HgP₂ (P3̄m1, no. 164) by r2SCAN+rVV10 => shear modulus μ 16.5 GPa, tensile modulus 42.7 GPa, transverse contraction ratio 0.29, crystallographic density Dx 6.36 g/cm^3, B 28.3 GPa, universal anisotropy index A^U 19
Au₂V (Immm, no. 71) by r2SCAN => mean V spin moment together with the spin it induces in its surroundings 2.39 μ_B
BaMgPdSr (R3m, no. 160) by r2SCAN+rVV10 => number of electrons in occupied 5p states per Ba atom 6.0, mean energy of the filled barium 5p states measured from the Fermi level -14.49 eV, number of electrons in occupied 4d states per Pd atom 9.7, mean energy of the filled palladium 4d states measured from the Fermi level -3.01 eV
S₄SnZr (I4̄, no. 82) by G0W0+BSE => binding energy of the first direct exciton 0.409 eV, lowest dipole-allowed exciton energy 2.852 eV, RI at 589 nm (incl. excitons) 2.452